## AlMn [P4/mmm, tetragonal]
PBEsol results
remark: not the ground state
unit cell volume: 24.84 Å³
number of formula units Z: 1

## molybdenum diboride [R3̄m, rhombohedral]
r2SCAN results
unit cell volume (hexagonal axes, 9 atoms): 85.86 Å³

## CaMg₄Ge₃ [P4/mmm, tetragonal]
WC results
unit cell volume (Z = 1): 176.7 Å³
volume per atom: 22.09 Å³

## Li₂TlI₃ [P4̄m2, tetragonal]
WC results
unit cell volume: 202.9 Å³
number of atoms in the cell: 6
volume per atom: 33.81 Å³

## LaIr3O6 [C2/m]
r2SCAN results
unit cell volume (20 atoms): 274.0 Å³

## Ni3S2 [R32]
r2SCAN results
unit cell volume (hexagonal axes): 197.0 Å³
number of atoms in the cell: 15

## WMo₂Se₄Te₂ [P3m1, trigonal]
r2SCAN+D3(BJ) results
unit cell volume (9 atoms): 204.1 Å³

## Y₃Ru₂Ni [P4/mmm, tetragonal]
HSE06 results
unit cell volume (Z = 1): 116.1 Å³

## americium diiodide [P2₁/c, monoclinic]
r2SCAN results
unit cell volume: 493.0 Å³
number of formula units Z: 4

## Ti₃C₂As [P6₃/mmc, hexagonal]
r2SCAN results
unit cell volume: 146.3 Å³
number of formula units Z: 2
volume per atom: 12.19 Å³

## Ni₄AgCuSn₂ [R3̄m, rhombohedral]
PBEsol results
unit cell volume (hexagonal axes, Z = 3): 323.5 Å³

## Ra₂GaNbO₆ [Fm3̄m, cubic]
r2SCAN results
unit cell volume (Z = 4): 546.8 Å³

## Pd₄Au₃In₂ [C2/m, monoclinic]
MACE-MPA-0 (machine-learned potential) results
unit cell volume: 311.8 Å³
number of atoms in the cell: 18

## Au₄InSb₃ [Cmmm, orthorhombic]
BEEF-vdW results
unit cell volume (Z = 2): 395.2 Å³

## cubic lithium iodide
BEEF-vdW results
unit cell volume: 221.0 Å³
number of formula units Z: 4

## Sc₂NiPt₂Si₂ [Pbam, orthorhombic]
r2SCAN results
unit cell volume (14 atoms): 213.1 Å³
volume per atom: 15.22 Å³

## Sr₂NiB₆O₁₂ [R3̄, rhombohedral]
PBE+U results
unit cell volume (hexagonal axes, 63 atoms): 693.6 Å³

## HfVRh₆ [P4/mmm, tetragonal]
r2SCAN results
unit cell volume: 113.8 Å³
number of formula units Z: 1

## TiIr [P4/mmm]
r2SCAN results
unit cell volume (2 atoms): 29.73 Å³

## Ge₃Si₂C [P3m1, trigonal]
SevenNet-0 (machine-learned potential) results
unit cell volume: 108.2 Å³
number of atoms in the cell: 6
volume per atom: 18.03 Å³

## Li2In4Bi2SeS3 [C2]
PBEsol results
unit cell volume: 656.3 Å³
number of formula units Z: 2
volume per atom: 27.34 Å³

## Ba₄GdMn₃O₁₂ [R3̄m, rhombohedral]
r2SCAN+U results
unit cell volume (hexagonal axes, Z = 3): 841.2 Å³

## Sn₂GeSi [Pm, monoclinic]
PBE results
unit cell volume: 346.8 Å³
number of formula units Z: 3

## Cu₃Cd₂AsO₆ [C2/m, monoclinic]
r2SCAN results
unit cell volume: 311.9 Å³
number of formula units Z: 2